At the hybrid DFT (HSE06) level, the hafnium–phosphorus complex (Hf_Ge–P_Ge) in hexagonal GeO2 (remark: the host may rearrange around Hf_Ge–P_Ge(-1)) shows a net spin moment (charge -1) of 0 μB. At the DFT (r2SCAN) level, Mo2AlC MAX phase shows an elastic constant (C11) of 359 GPa, an elastic constant (C12) of 102 GPa, an elastic constant (C13) of 149 GPa, an elastic constant (C33) of 364 GPa and an elastic constant (C44) of 149 GPa.